crystal  symmetry  case  method  remark  static relative permittivity
Li4PCl  R-3m, No. 166  -4.5% biaxial strain in the (0001) plane, other dimensions held  DFT-PBEsol  doubtful  13